{"compound": "PuCdRbSe3", "space_group": "Cmcm, No. 63", "method": "r2SCAN+rVV10", "energy above the convex hull [meV atom⁻¹]": 3, "crystal binding energy relative to isolated atoms [eV/atom]": 3.78, "theoretical density [g/cm³]": 6.18, "formation energy E_f calculated with spin–orbit coupling (SOC) [eV/atom]": -1.435}
{"compound": "TiPaO4", "space_group": "P2/c, No. 13", "method": "r²SCAN", "energy above the convex hull [meV atom⁻¹]": 0.0, "crystal binding energy relative to isolated atoms [eV/atom]": 7.34, "theoretical density [g/cm³]": 7.93, "formation energy E_f calculated with spin–orbit coupling (SOC) [eV/atom]": -3.618}